Ca<sub>2</sub>MnGeO<sub>6</sub> (No. 14) | r²SCAN+U | energy above hull 50 meV/atom | density 4.87 g/cm³
BaV12S16 (Cm) | HSE06 | theoretical band gap 1.35 eV
Sc<sub>2</sub>Hf<sub>2</sub>Al (No. 63) | r²SCAN | plasma frequency 1.91 eV | rms Fermi velocity 1.94 ×10⁵ m/s | resistivity times mean free path 28.5 ×10⁻¹⁶ Ω m² | lowest plasma frequency 1.25 eV | highest plasma frequency 2.20 eV | resistivity times mean free path along best axis 22.0 ×10⁻¹⁶ Ω m²
(11-1)-oriented YGa<sub>3</sub>N<sub>4</sub> surface (No. 8) | r²SCAN | surface energy 1.23 J/m²
Ba<sub>2</sub>Al<sub>3</sub>Ge (No. 25) | r²SCAN | unscreened plasma energy of free electrons 2.44 eV | least unscreened plasma energy over polarisations 2.18 eV | lowest plasmon 10.63 eV | sunlight absorbed by an opaque piece 58 % | daylight through a 10 nm film 34 % | width of hyperbolic range 0.00 eV
Cr<sub>8</sub>Co (No. 139), (001)-plane biaxial strain: +4.5%, cell clamped out of plane | PBEsol+DMFT | largest lasting moment of a d shell in the paramagnet 1.012 μB | largest instantaneous moment of a d shell 2.078 μB
BaBi2ZrO6 (R-3), at 4.5 GPa | PBEsol | lowest optical phonon at the zone centre (negative if imaginary) 48.65 cm⁻¹ | mean electronic relative permittivity 5.417 | long-wavelength refractive index (mean over directions) 2.327 | birefringence (extraordinary less ordinary index) -0.069
zinc chromite (ZnCr<sub>2</sub>O<sub>4</sub>) (No. 227) | r²SCAN+U | field gradient Vzz (Zn) 0.29 ×10²¹ V/m² | field gradient's asymmetry (Zn) 0.42 | quadrupole coupling size (Zn) 0.861 MHz | highest NQR line (Zn) 0.250 MHz | field gradient Vzz (Cr) -0.69 ×10²¹ V/m² | field gradient's asymmetry (Cr) 0.34